Calculated properties

* AgNiPt4 in P4/mmm, (1 1 0) face, 5.8 Å film: LDA net magnetization 0.17 Bohr magnetons per atom
* Au3Zn in R-3m, Pt substituting for Au (next to 9 Au and 3 Zn), 16.7% Pt: GGA-PBEsol DOS within ~0.4 eV of EF 0.334 states/eV per atom
* wurtzite GaN in P63mc, F–vacancy pair moving on the N sublattice, charge state +3: r²SCAN (remark: The guest and the vacancy have formal charges of one sign, so they may repel, and be kept together only by the definition) energy barrier for migration within the (0 0 1) plane 3.35 eV, energy of the highest-lying transition state in which the impurity atom moves 3.02 eV, three-dimensional diffusion barrier (upper limit) 4.10 eV
* SnZr2Sb2 in P4/mbm: r²SCAN resistivity × MFP, worst axis 27.3 ×10⁻¹⁶ Ω m²
* ordered ZnSe0.2S0.8 in P3m1, at 300 K: r²SCAN lattice thermal conductivity 19 W m-1 K-1, isotopically pure lattice thermal conductivity 20 W m-1 K-1, phonon thermal conductivity for a grain size of 100 nm 6.4 W m-1 K-1, lattice thermal diffusivity 10 mm²/s, isochoric heat capacity per unit volume 1.87 MJ/(m³ K), mode-heat-capacity-weighted average anharmonic linewidth as a percentage of frequency 1.8
* Ba2Pd2Ag in C2/c: r²SCAN volume-normalized absorption cross section of a small nanosphere in water (400–700 nm) 20 μm²/μm³, volume-normalized absorption cross section of a small nanosphere in water (700–1350 nm) 7.4 μm²/μm³
* GaHf2Ge in P21/m: r²SCAN 4s orbital population per Ge atom (occupied states) 1.2, Ge 4s-band center vs. EF (occupied states) -9.55 eV, 4p orbital population per Ge atom (occupied states) 2.9, Ge 4p-band center vs. EF (occupied states) -3.67 eV
* Co2LaSi in P63/mmc: r²SCAN net magnetization 0.70 Bohr magnetons per atom
* Nb3LiO8 in Cm: HSE06+BSE Eb (lowest direct exciton) 0.835 eV, n_BSE(589 nm) 2.238
* IrInSe3 in R-3, free carriers (electrons): HSE06+SOC Seebeck coefficient S at T = 900 K and doping concentration 1e+18 cm⁻³ -322 μV/K, Seebeck coefficient S at T = 900 K and doping concentration 1e+19 cm⁻³ -256 μV/K, Seebeck coefficient S at T = 900 K and doping concentration 1e+20 cm⁻³ -151 μV/K
* orthorhombic Mo2C (010)/cubic Li2Te (111): r2SCAN+rVV10 (remark: this method failed a lab check: work of separation) work of separation W_sep 1.41 J/m²
* HgCdSeTe in Pmc21, (0 1 0) face, 7.7 Å film: r2SCAN+SOC (remark: doubtful: it includes the strain energy of another functional's geometry) E_surf 0.21 J/m²